Task: estimate the r2SCAN result for amorphous Si69Y31 oxynitride with 30% N (remark: a learned potential made the glass).
Answer: ΔEf -2.566 eV per atom